Calculations on an O-site vacancy neighboring Si at the Ga position in beta-gallium oxide (space group C2/m, No. 12) with HSE yield a binding energy (positive if they attract) (Fermi level at the conduction band's bottom) of -1.07 eV and a binding energy (positive if they attract) (between neutral defects) of -1.07 eV.

Calculations on LaRhPtIn (space group P-3m1, No. 164) with r²SCAN yield a field gradient Vzz (La) of -7.87 ×10²¹ V/m², a field gradient's asymmetry (La) of 0.00, a quadrupole coupling size (La) of 39.2 MHz, a highest NQR line (La) of 8.40 MHz, a field gradient Vzz (Rh) of 2.11 ×10²¹ V/m² and a field gradient's asymmetry (Rh) of 0.00.

Calculations on SrYBS4 (space group P21/m, No. 11) with r²SCAN yield an electron mass (along b) of 0.58 m_e, an electron mass (at 13° from c) of 0.59 m_e and an electron mass (at 13° from the normal to the bc plane) of 1.7 m_e.

With r²SCAN, we obtain for Ti5VMn4 (space group P4/mmm) a resistivity times mean free path along worst axis of 27.7 ×10⁻¹⁶ Ω m² and a spin polarisation of current of -39 %.